Formula & Symmetry & Method & Shear modulus [GPa] & Young's modulus [GPa] \\
\hline
Sr2ZnUO6 & P21/c, monoclinic & DFT-PBEsol & 43 & 117 \\